{"compound": "CuS3Sc2Se", "space_group": "R-3m, #166", "method": "r2SCAN", "band centre from the Fermi level (filled shells, S 3p) [eV]": -2.42}
{"compound": "BiCrSe3", "space_group": "P21/m", "method": "r2SCAN+rVV10", "Curie temperature [K]": 157, "mean field temperature [K]": 344, "Curie Weiss temperature [K]": 344, "magnon bandwidth [meV]": 89}
{"compound": "Ag2CaCl6Sr", "space_group": "R3, #146", "method": "MACE-MPA-0 (machine-learned potential)", "bulk modulus [GPa]": 31}
{"compound": "N6TiY8(2-1-13) slab", "space_group": "R-3, #148", "method": "r2SCAN", "work function [eV]": 3.19}
{"compound": "NaZnPOS3", "space_group": "P1", "method": "r2SCAN", "nearest neighbours (P–O) [Å]": 1.54, "nearest neighbours (Zn–O) [Å]": 2.01, "nearest neighbours (P–S) [Å]": 2.04, "nearest neighbours (Na–O) [Å]": 2.30}
{"compound": "Sb3SnZr2", "space_group": "P-4m2, #115", "method": "r2SCAN", "resistivity times mean free path along worst axis [×10⁻¹⁶ Ω m²]": 71.1}
{"compound": "aluminum(110) contact to ML platinum ditelluride", "method": "r2SCAN+rVV10", "unrelaxed work of separation [J/m²]": 0.842, "spacing [Å]": 2.52, "work function of the contact [eV]": 4.18}
{"compound": "Cs2MnSe4Si", "space_group": "Fddd, #70", "method": "r2SCAN+rVV10", "energy above hull [meV/atom]": 14, "cohesive energy [eV/atom]": 3.70, "density [g/cm³]": 4.14}
{"compound": "GeLaSe4Tl", "space_group": "Pbca, #61", "system": "Sb substituting for Ge (Sb(Ge))", "method": "r2SCAN+rVV10 with HSE06 band edges", "remark": "further charges may be stable", "emission width at 300 K (hole capture at charge -1) [eV]": 0.38}
{"compound": "PuSn3", "space_group": "Pm-3m, #221", "method": "r2SCAN", "remark": "not the ground state", "density of states within about 0.2 eV of the Fermi level [states/eV per atom]": 0.958, "mean Fermi velocity [10⁵ m/s]": 3.406, "spin polarisation near the Fermi level [%]": 54.24, "largest spin moment on one atom [μB]": 5.275}
{"compound": "Mg16Al13", "space_group": "Cm", "method": "r2SCAN", "electrons per atom (filled shells, Al 3p)": 3.0, "band centre from the Fermi level (filled shells, Al 3p) [eV]": -3.31}
{"compound": "CCoNb3", "space_group": "Cmcm, #63", "method": "r2SCAN", "plasma frequency [eV]": 2.48, "rms Fermi velocity [×10⁵ m/s]": 2.25, "resistivity times mean free path [×10⁻¹⁶ Ω m²]": 19.9, "lowest plasma frequency [eV]": 1.99, "highest plasma frequency [eV]": 3.01, "resistivity times mean free path along best axis [×10⁻¹⁶ Ω m²]": 13.2}